First-principles data

| compound | symmetry | case | theory | remark | result | experiment |
|---|---|---|---|---|---|---|
| C₆H₈Cl₄N₄Pd | P2₁/c | - | r2SCAN+rVV10 | - | average Bader volume of Pd 20.6 Å^3; average Bader volume of C 9.6 Å^3; average Bader volume of N 12.1 Å^3; average Bader volume of H 3.7 Å^3; average Bader volume of Cl 29.0 Å^3 | - |
| AlTe | C2/m | at 300 K | r2SCAN+rVV10 | - | phonon frequency below which 50% of the heat is carried for a grain size of 100 nm 52 cm-1; phonon frequency below which 90% of the heat is carried for a grain size of 100 nm 91 cm-1 | - |
| B1 LaN | - | - | r2SCAN | - | conduction-band effective mass 0.26 m₀ | - |
| Ti2NiAl3 | Cmmm | - | PBEsol | - | mean atomic volume 14.5 A^3/atom | - |
| AlBaPt₄ | F4̄3m | - | HSE06 | - | DOS near EF (about ±0.2 eV) 0.263 states/eV per atom | - |
| C₆GdN₉ | Cmcm | - | r2SCAN | - | E_f -0.03 eV per atom | - |
| CsLi2SbS4 | I-42m | - | r2SCAN+rVV10 | - | occupation n_5p per Cs atom 6.0; VBM-referenced center of mass of the occupied Cs 5p partial DOS -6.47 eV; occupation n_5s per Sb atom 1.3; VBM-referenced center of mass of the occupied Sb 5s partial DOS -10.23 eV; occupation n_5p per Sb atom 2.5; occupation n_3p per S atom 4.9 | - |
| non-crystalline In-Sn-Al-O (cation ratio In:Sn:Al = 52:34:14) | - | - | r2SCAN | a learned potential made the glass | static dielectric constant ε0 14.116 | - |
| CaCu₆La₄S₁₀ | P1̄ | holes | r2SCAN + SOC | - | Seebeck coefficient at 600 K and a carrier concentration of 1e+18 cm⁻³ 637 uV/K; Seebeck coefficient at 600 K and a carrier concentration of 1e+19 cm⁻³ 440 uV/K; Seebeck coefficient at 600 K and a carrier concentration of 1e+20 cm⁻³ 252 uV/K; Seebeck coefficient at 600 K and a carrier concentration of 1e+21 cm⁻³ 97 uV/K | - |
| hexagonal La₂O₂S | P3̄m1 | at 300 K | r2SCAN | - | κph 11 W/(m K); κL (isotopically pure) 11 W/(m K); κL at 100 nm grain size 6.0 W/(m K); phononic thermal diffusivity 5.8 mm²/s; CV per unit volume 1.85 MJ/(m³ K); anharmonic phonon line width in % of frequency (heat-capacity-weighted average) 1.7 | thermal conductivity 0.05 W/(cm K), or 5 W/(m K) (hexagonal, single crystal) |
| Co2P | Pnma | (201) surface | r2SCAN | - | γ_surf 2.00 J m⁻² | - |
| AgF₇K₃ | Cm | - | r2SCAN | - | EFG Vzz (Ag) -16.0 ×10²¹ V/m²; electric field gradient asymmetry η at the silver nucleus 0.02 | - |
| PoYb | Fm3̄m | - | HSE06 + SOC | - | intrinsic carrier concentration at 900 K 3.2e+18 cm⁻³ | - |
| Ag₂Ba₃Sn₂ | C2/m | - | r2SCAN | - | Ba 5d projected DOS at the Fermi level (states/eV per Ba atom) 0.52; Ag 4d projected DOS at the Fermi level (states/eV per Ag atom) 0.032; Sn 5s projected DOS at the Fermi level (states/eV per Sn atom) 0.017; Sn 5p projected DOS at the Fermi level (states/eV per Sn atom) 0.85 | - |
| Br₃GeLa₆Si₂ | C2/m | - | r2SCAN+rVV10 | - | occupation n_5d per La atom 2.1; centre of gravity of the occupied La 5d states with respect to the Fermi energy -2.20 eV; occupation n_4f per La atom 0.1; centre of gravity of the occupied La 4f states with respect to the Fermi energy -1.82 eV; occupation n_4s per Ge atom 1.3; centre of gravity of the occupied Ge 4s states with respect to the Fermi energy -7.75 eV | - |
| As₆Mg₄Rh₇ | Im3̄m | - | r2SCAN | - | phonon energy at 50% accumulation of the 77 K electrical resistivity 17 meV | - |
| glaserite-type MoO₄Tl₂ | - | - | DD-r2SCANH with spin-orbit coupling | - | calculated energy band gap 4.45 eV | - |
| Cu₄NbNi₈Ta₃ | Fmm2 | - | r2SCAN | - | average distance from Ta to its 12 nearest neighbors 2.604 Å | - |
| Cu2Se | P4212 | - | r2SCAN+rVV10 | - | compression modulus 36 GPa | - |
| Fe₂IrPt₈ | C2/m | - | r2SCAN | - | Fe–Pt nearest-neighbor distance 2.65 Å; Ir–Pt nearest-neighbor distance 2.74 Å | - |
| Rb2CdO2 | Pbcn | holes | r2SCAN + SOC | The holes are so heavy that they may hop rather than move in bands, which the calculation assumes | Seebeck coefficient at 300 K and a carrier concentration of 1e+18 cm⁻³ 769 uV/K; Seebeck coefficient at 300 K and a carrier concentration of 1e+19 cm⁻³ 570 uV/K; Seebeck coefficient at 300 K and a carrier concentration of 1e+20 cm⁻³ 372 uV/K; Seebeck coefficient at 300 K and a carrier concentration of 1e+21 cm⁻³ 179 uV/K | - |
| AgCo₃NiO₈ | C2/m | - | r2SCAN+U | - | occupation n_4d per Ag atom 9.5; VBM-referenced center of mass of the occupied Ag 4d partial DOS -2.94 eV; occupation n_3d per Ni atom 8.1; VBM-referenced center of mass of the occupied Ni 3d partial DOS -3.61 eV; occupation n_3d per Co atom 7.0; VBM-referenced center of mass of the occupied Co 3d partial DOS -3.55 eV | - |
| CdCuLuPd | F4̄3m | - | r2SCAN | - | real part of the dielectric constant at a wavelength of 633 nm -11; imaginary part of the dielectric constant at a wavelength of 633 nm 3.3 | - |
| Al₃C₅Hf₃ | P6₃/mmc | - | r2SCAN | - | mean atomic volume 11.9 A^3/atom | - |